First-principles data

crystal & space group & case & theory & conductivity effective mass along a at 300 K [m_0] & m*$_{cond}$ (∥ c, 300 K) [m_0] \\
\hline
2H-SnS$_{2}$ & P-3m1 & mobile holes (h⁺) & PBEsol on HSE06 bands + SOC & 4.6 & 0.66 \\